Calculated properties

monolayer WS2 on Ag(100)
functional: r2SCAN+rVV10
unrelaxed W_sep: 0.677 J/m2
out-of-plane spacing between the 2D layer and the electrode: 2.68 Å
WF of the contact: 4.35 eV

BaInN (C2/m)
functional: r2SCAN+rVV10
bare plasma frequency ωpl: 2.02 eV
root mean square (RMS) electron velocity on the Fermi surface: 4.03 ×10⁵ m/s
interconnect figure of merit ρλ: 51.8 ×10⁻¹⁶ Ω m²
lowest Drude plasma frequency: 1.09 eV
max. plasma freq.: 2.39 eV
resistivity × MFP along the best axis: 36.7 ×10⁻¹⁶ Ω m²

Na6ZrO5 (I4mm)
functional: r2SCAN
conduction-band effective mass: 0.48 m_0

Cr4GaAlC2 (P-6m2)
functional: r2SCAN
d(log moment)/d(log volume): 1.88
modulus of hydrostatic compression: 163 GPa

ScNiIO6 (P-31c, no. 163)
functional: r2SCAN shifted to the HSE06 gap
refractive index perpendicular to the c axis at 589 nm: 2.08
index of refraction along c at a wavelength of 589 nm: 1.99

GaIn2Se4 (I-42m, no. 121)
functional: r2SCAN+rVV10
real part of the dielectric function at 633 nm: 5.9
imaginary dielectric function ε2(633 nm): 0.88

Bi2ZnTiO6 (bismuth zinc titanate) (Cm, no. 8)
functional: r2SCAN+rVV10
elastic stiffness constant C46: 8.2 GPa

monoclinic hafnium molybdate (C2/c, no. 15), holes in the valence band
functional: r2SCAN+SOC
max. power factor/τ (T = 300 K): 14 ×10¹⁰ W/(m K² s)
max. power factor/τ (T = 600 K): 18 ×10¹⁰ W/(m K² s)
max. power factor/τ (T = 900 K): 18 ×10¹⁰ W/(m K² s)